1. Cu2 Ga1 Se2 Te1 [Cc]: r²SCAN V_zz(Ga) -2.45 ×10²¹ V/m², EFG asymmetry parameter η at the Ga site 0.74, magnitude of e²qQ/h at the Ga site 10.1 MHz, highest-frequency Ga NQR line 5.50 MHz, V_zz(Te) 18.7 ×10²¹ V/m², EFG asymmetry parameter η at the Te site 0.66
2. Cl6 Hg1 Tl2 Zr1 [R3]: r²SCAN+rVV10 V_zz(Zr) -0.52 ×10²¹ V/m², EFG asymmetry parameter η at the Zr site 0.00, magnitude of e²qQ/h at the Zr site 2.23 MHz, highest-frequency Zr NQR line 0.669 MHz
3. Ge1 Sc1 Si1 [Cmcm]: r²SCAN V_zz(Sc) -0.58 ×10²¹ V/m², EFG asymmetry parameter η at the Sc site 0.28, magnitude of e²qQ/h at the Sc site 3.09 MHz, highest-frequency Sc NQR line 0.657 MHz, V_zz(Ge) -10.9 ×10²¹ V/m², EFG asymmetry parameter η at the Ge site 0.04
4. Fe1 Ga1 O6 Ru1 [P-31c]: r²SCAN+U V_zz(Ru) 6.97 ×10²¹ V/m², EFG asymmetry parameter η at the Ru site 0.00, magnitude of e²qQ/h at the Ru site 77.5 MHz, highest-frequency Ru NQR line 23.2 MHz, V_zz(O) -4.04 ×10²¹ V/m², EFG asymmetry parameter η at the O site 0.86
5. Cs2 Np1 O6 Rb3 [C2/m]: r²SCAN V_zz(Cs) 19.3 ×10²¹ V/m², EFG asymmetry parameter η at the Cs site 0.10, magnitude of e²qQ/h at the Cs site 1.60 MHz, highest-frequency Cs NQR line 0.343 MHz, V_zz(Np) -5.69 ×10²¹ V/m², EFG asymmetry parameter η at the Np site 0.08
6. F1 Mn5 O9 [P1]: r²SCAN+U+rVV10 V_zz(F) -5.85 ×10²¹ V/m², EFG asymmetry parameter η at the F site 0.94
7. Bi2 Te3 [Fmm2]: r²SCAN+rVV10 V_zz(Bi) 3.50 ×10²¹ V/m², EFG asymmetry parameter η at the Bi site 0.03, magnitude of e²qQ/h at the Bi site 35.7 MHz, highest-frequency Bi NQR line 5.96 MHz
8. Au4 Ga3 La2 Pd1 [P-4m2]: r²SCAN V_zz(La) -3.33 ×10²¹ V/m², EFG asymmetry parameter η at the La site 0.57, magnitude of e²qQ/h at the La site 16.6 MHz, highest-frequency La NQR line 3.43 MHz, V_zz(Pd) 3.87 ×10²¹ V/m², EFG asymmetry parameter η at the Pd site 0.00
9. C6H10CuN2O6S [P-1]: r²SCAN+rVV10 V_zz(Cu) -16.9 ×10²¹ V/m², EFG asymmetry parameter η at the Cu site 0.01, magnitude of e²qQ/h at the Cu site 89.8 MHz, highest-frequency Cu NQR line 44.9 MHz, V_zz(S) -23.1 ×10²¹ V/m², EFG asymmetry parameter η at the S site 0.80
10. B1 La1 Rh2 Ru1 [P4/mmm]: r²SCAN V_zz(La) -2.45 ×10²¹ V/m², EFG asymmetry parameter η at the La site 0.00, magnitude of e²qQ/h at the La site 12.2 MHz, highest-frequency La NQR line 2.62 MHz, V_zz(Ru) -9.52 ×10²¹ V/m², EFG asymmetry parameter η at the Ru site 0.00
11. F6 K1 Na1 Rh1 [P312]: r²SCAN V_zz(K) -1.04 ×10²¹ V/m², EFG asymmetry parameter η at the K site 0.00, magnitude of e²qQ/h at the K site 1.52 MHz, highest-frequency K NQR line 0.761 MHz, V_zz(Na) 0.71 ×10²¹ V/m², EFG asymmetry parameter η at the Na site 0.00
12. Sr2CaAu4Al3 [P-4m2]: r²SCAN V_zz(Sr) 2.35 ×10²¹ V/m², EFG asymmetry parameter η at the Sr site 0.34, magnitude of e²qQ/h at the Sr site 17.3 MHz, highest-frequency Sr NQR line 2.86 MHz, V_zz(Ca) 2.90 ×10²¹ V/m², EFG asymmetry parameter η at the Ca site 0.00